Calculated properties

Formula  Space group  Case  Functional  Result
SrIrZn2  R3m, #160  -1.5% equibiaxial strain in (0001)  HSE  lowest optical phonon at the zone centre (negative if imaginary) 68.42 cm⁻¹
Sr2CaMg3  P4/mmm, #123  -  GGA-PBEsol  lowest optical phonon at the zone centre (negative if imaginary) 68.62 cm⁻¹; resistivity from phonons at 300 K (in the basal plane) 19.27 μΩ cm; resistivity from phonons at 300 K (along c) 21.69 μΩ cm; electron-phonon coupling constant λ 0.305; electrons' mean free path at 300 K 8.200 nm